First-principles data

La4N2Br [#166] by r²SCAN+rVV10 -> volume of the unit cell (hexagonal axes, 21 atoms) 513.2 Å³
CsCuF4 [P4/mmm] by DFT-r2SCAN -> volume of the unit cell (Z = 1) 94.19 Å³
Cd3Hg3Se2Te4 [#8] by r²SCAN+rVV10 -> volume of the unit cell (24 atoms) 780.7 Å³, volume per atom 32.53 Å³
CuCo2Ni [I4/mmm] by DFT-PBE -> volume of the unit cell 89.33 Å³, number of atoms in the cell 8